crystal  symmetry  case  functional  result
IrGa$_2$  P$\bar{6}$2m, No. 189  -  PBEsol  a 7.090 angstrom; cell parameter along the c axis 3.036 angstrom; ρ$_{calc}$ 12.50 g cm⁻³; average nearest-neighbor distance 2.579 angstrom
Mg$_2$SiO$_4$  P$\bar{3}$m1, No. 164  $\mathrm{Cr_{Si}}$, 1 out of 6  HLE16  total spin magnetic moment of the cell 2.001 μB; max. atomic spin moment m$_s$ 2.327 μB
pure-silica chabazite (SiO2)  R-3m  -  r2SCAN  √⟨u²⟩ per Cartesian component for Si at 298 K 0.090 angstrom; √⟨u²⟩ per Cartesian component for O at 298 K 0.142 angstrom
Fr$_6$PbF$_8$  R$\bar{3}$, No. 148  -  r2SCAN  calculated minimum vertical gap between the valence and conduction bands 4.86 eV; calculated E$_g$ (with SOC) 4.70 eV; calculated SOC-corrected minimum direct gap 4.78 eV
orthorhombic LaTiO$_3$  Pnma, No. 62  -  r2SCAN  ΔE$_f$ -3.52 eV/atom
Cu$_2$Ag$_2$Zn$_3$  C2/m, No. 12  -  r2SCAN  mean net atomic charge of Cu from Bader analysis -0.07 e; mean net atomic charge of Ag from Bader analysis -0.27 e; mean net atomic charge of Zn from Bader analysis 0.23 e
α-MnBi  -  -  r2SCAN  unscreened free-carrier plasma energy ħω_p 5.33 eV; smallest eigenvalue of the unscreened plasma frequency tensor 5.26 eV; energy of the lowest-lying plasmon 14.58 eV; localised surface plasmon Q factor (−ε$_1$/ε$_2$) for 633 nm light 0.01; solar absorptance α$_s$ (opaque) 40 %; luminous transmittance T$_{lum}$ for a 10 nm thin film 27 %
Ni$_3$Ir  Pm$\bar{3}$m, No. 221  -  r2SCAN  local magnetic moment on Ni 0.92 μB; local magnetic moment on Ir 0.69 μB
Heusler Ni$_2$CuSn  -  [110]–[001] shear strain: +3%  PET-OMat-S (machine-learned potential)  energy relative to the unstrained structure 3.207 meV atom⁻¹; shear stress 2.583 GPa
Zn$_2$SnGeN$_4$  I$\bar{4}$, No. 82  -  r2SCAN  distance to the convex hull 15 meV atom⁻¹; cohesive energy of the solid 3.85 eV/atom; ρ$_{calc}$ 6.35 g cm⁻³; formation energy E$_f$ calculated with spin–orbit coupling (SOC) -0.195 eV/atom
La$_3$RuBi  R3m, No. 160  -  PBEsol  average volume per atom 31.2 Å3/atom
Cu13Ga2  C2/m  (010) surface  r2SCAN  surface energy 1.61 J m⁻²